[r2SCAN] HfTa2Cr8Al (#156): intraband plasma frequency = 3.20 eV, root mean square (RMS) electron velocity on the Fermi surface = 2.91 ×10⁵ m/s, ρ_0λ product = 15.0 ×10⁻¹⁶ Ω m², ω_p,min = 3.10 eV, maximum plasma energy ħω_p = 3.41 eV, resistivity × MFP along the best axis = 11.4 ×10⁻¹⁶ Ω m²
[r2SCAN] Zr5Si3Sb (P63/mcm): intraband plasma frequency = 2.68 eV, root mean square (RMS) electron velocity on the Fermi surface = 3.93 ×10⁵ m/s, ρ_0λ product = 29.1 ×10⁻¹⁶ Ω m², ω_p,min = 2.08 eV, maximum plasma energy ħω_p = 3.59 eV, resistivity × MFP along the best axis = 17.5 ×10⁻¹⁶ Ω m²
[r2SCAN] LaRhIn3 (#62): intraband plasma frequency = 3.11 eV, root mean square (RMS) electron velocity on the Fermi surface = 4.02 ×10⁵ m/s, ρ_0λ product = 23.6 ×10⁻¹⁶ Ω m², ω_p,min = 2.21 eV, maximum plasma energy ħω_p = 4.28 eV, resistivity × MFP along the best axis = 13.0 ×10⁻¹⁶ Ω m²
[r2SCAN] ScZr2Ni4Ge2Si2 (#71): intraband plasma frequency = 2.35 eV, root mean square (RMS) electron velocity on the Fermi surface = 2.18 ×10⁵ m/s, ρ_0λ product = 25.3 ×10⁻¹⁶ Ω m², ω_p,min = 1.47 eV, maximum plasma energy ħω_p = 2.91 eV, resistivity × MFP along the best axis = 16.0 ×10⁻¹⁶ Ω m²